Simulation summary

r2SCAN+rVV10 gives Pnma Sr2Si(100) on P63/mmc CaIn2P2(0001) an ideal work of separation (W_sep) of 1.59 J/m², a shortest distance across the interface of 2.49 angstrom and an interfacial dipole shift of -2.50 eV.

r2SCAN+rVV10 gives Mo (110) deposited on N-terminated Ta₂N (−12−11) a separation work of 4.27 J/m², a Wad (capped at 2γ_metal) of 4.27 J/m², a wetting angle θ of 74.5 degrees and an interfacial distance of 1.48 angstrom.

r2SCAN+rVV10 predicts that Fd-3m LiZn(111) on R-3m Bi2Te3(0001) (remark: this method failed a lab check: work of separation) has an ideal work of separation (W_sep) of 0.91 J/m².

r2SCAN+rVV10 predicts that Pnma YCuS2(100) on C2/c SrGeO3(10-1) has an ideal work of separation (W_sep) of 0.990 J/m², a shortest distance across the interface of 2.16 angstrom and an interfacial dipole shift of 1.23 eV.

r2SCAN+rVV10 gives a rhombohedral NaErS₂ (10-14)/stannite Ag₂ZnSnS₄ (001) stack an ideal work of separation (W_sep) of 0.776 J/m², a shortest distance across the interface of 2.46 angstrom and an interfacial dipole shift of -0.293 eV.

r2SCAN+rVV10 gives a fcc Co (111)/bcc Cr (100) stack an ideal work of separation (W_sep) of 3.30 J/m², a shortest distance across the interface of 2.42 angstrom and a contact potential difference of 1.40 eV.

r2SCAN+rVV10 gives a rutile IrO₂ (101)/wurtzite-derived Mg₂PN₃ (100) stack (remark: this method failed a lab check: work of separation) an ideal work of separation (W_sep) of 2.94 J/m².

r2SCAN+rVV10 predicts that a hexagonal Mg (0001)/L12 ScRh₃ (100) stack, lattice match 3 has an ideal work of separation (W_sep) of 3.70 J/m², a shortest distance across the interface of 2.54 angstrom and a contact potential difference of -1.06 eV.

r2SCAN+rVV10 predicts that a fcc Pd (100)/tetragonal Ba₃In₂O₆ (001) stack (remark: this method failed a lab check: work of separation) has an ideal work of separation (W_sep) of 1.24 J/m².

r2SCAN+rVV10 gives a cubic PbS (100)/cubic CaO (100) stack an ideal work of separation (W_sep) of 0.520 J/m², a shortest distance across the interface of 2.46 angstrom and an interfacial dipole shift of 1.04 eV.

r2SCAN+rVV10 gives Cr (110) deposited on Ti₂N (111) a separation work of 3.49 J/m², a Wad (capped at 2γ_metal) of 3.49 J/m², a wetting angle θ of 84 degrees and an interfacial distance of 2.02 angstrom.

r2SCAN+rVV10 predicts that a hexagonal WC (11-20)/rhombohedral CdCl₂ (0001) stack (remark: this method failed a lab check: work of separation) has an ideal work of separation (W_sep) of 0.594 J/m².

r2SCAN+rVV10 gives a cubic LaN (100)/hexagonal WS₂ (0001) stack an ideal work of separation (W_sep) of 0.609 J/m², a shortest distance across the interface of 3.27 angstrom and an interfacial dipole shift of -1.28 eV.

r2SCAN+rVV10 gives bilayer NbCoTe4 (remark: this method failed a lab check: work of separation) a work of adhesion (Wad) of 0.359 J/m².

r2SCAN+rVV10 predicts that Pm-3m TiIr3(110) on I-42d CuGaSe2(110) (remark: this method failed a lab check: work of separation) has an ideal work of separation (W_sep) of 2.51 J/m².

r2SCAN+rVV10 predicts that a cubic ZrN (100)/hexagonal NbSe₂ (0001) stack has an ideal work of separation (W_sep) of 1.83 J/m², a shortest distance across the interface of 2.76 angstrom and a contact potential difference of -3.61 eV.

r2SCAN+rVV10 gives Fm-3m Au(100) on Fm-3m CaSe(100) (remark: this method failed a lab check: work of separation) an ideal work of separation (W_sep) of 0.970 J/m².

r2SCAN+rVV10 gives R-3m KErS2(0001) on P63mc ZnS(0001)A [4H polytype] an ideal work of separation (W_sep) of 0.224 J/m², a shortest distance across the interface of 3.21 angstrom and an interfacial dipole shift of -2.23 eV.

r2SCAN+rVV10 gives a cubic CsHgF₃ (110)/cubic ZnS (110) stack an ideal work of separation (W_sep) of 0.93 J/m², a shortest distance across the interface of 1.92 angstrom and an interfacial dipole shift of -0.74 eV.

r2SCAN+rVV10 gives a β-WP₂ (111)/orthorhombic Te₂SO₇ (110) stack (remark: this method failed a lab check: work of separation) an ideal work of separation (W_sep) of 1.14 J/m².

r2SCAN+rVV10 predicts that Fm-3m TaC(100) on R-3m LiPb(10-11) has an ideal work of separation (W_sep) of 1.23 J/m², a shortest distance across the interface of 2.11 angstrom and a contact potential difference of 0.799 eV.

r2SCAN+rVV10 predicts that a trigonal Se (10-10)/hexagonal Al₅C₃N (0001) stack has an ideal work of separation (W_sep) of 0.38 J/m², a shortest distance across the interface of 2.69 angstrom and an interfacial dipole shift of 0.22 eV.

r2SCAN+rVV10 predicts that a hexagonal C (0001)/cubic ZnS (110) stack (remark: this method failed a lab check: work of separation) has an ideal work of separation (W_sep) of 0.251 J/m².

r2SCAN+rVV10 gives a rhombohedral RbNdS₂ (10-14)/cubic BaSnO₃ (110) stack an ideal work of separation (W_sep) of 0.799 J/m², a shortest distance across the interface of 2.38 angstrom and an interfacial dipole shift of -0.377 eV.